Formula & Symmetry & Case & Method & Remark & Mean electron effective mass [m_e] \\
\hline
YAg$_3$Co$_4$O$_{12}$ & Im$\bar{3}$ & - & r2SCAN+U & - & 2.30 \\
FrCr5Se8 & C2/m & - & DFT (r2SCAN) & - & 1.30 \\
CsAgCdSe$_2$ & I$\bar{4}$m2 & - & DFT-PBEsol & - & 0.14 \\
Na$_3$Ag$_2$SbO$_6$ & C2/m & - & DFT (r2SCAN) & - & 11.00 \\
Ga3Se2S & P3m1 & - & TASK & - & 0.32 \\
CaSe$_2$ & C2/c & - & DFT (r2SCAN) & doubtful & 0.15 \\
Bi$_2$MgMnSe$_4$Br$_2$ & C2/m & - & r2SCAN+rVV10 & - & 0.40 \\
CaLa$_2$SnO$_6$ & R$\bar{3}$ & - & hybrid DFT (HSE06) & - & 0.49 \\
PbCa$_3$S$_4$ & Cmmm & - & BEEF-vdW & - & 0.55 \\
ordered CdTe$_{0.25}$Se$_{0.75}$ & R3m & - & r2SCAN+rVV10 & - & 0.10 \\
BaSrV$_2$O$_7$ & C2 & - & rev-vdW-DF2 & doubtful & 3.08 \\
K$_2$LiGaF$_6$ & Fm$\bar{3}$m & at a pressure of 2.5 GPa & hybrid DFT (HSE06) & - & 0.64 \\
calcium titanate-type magnesium aluminum oxide & - & - & DFT (r2SCAN) & - & 0.39 \\
RaCaMgP$_2$ & Cmc2$_1$ & - & r2SCAN+rVV10 & - & 0.39 \\
C$_{12}$H$_{12}$N$_2$Te$_2$ & P$\bar{1}$ & at a pressure of 8 GPa & r2SCAN+rVV10 & - & 0.63 \\
Tl$_2$LiAgThO$_4$ & Cm & - & r2SCAN+D4 & - & 0.46 \\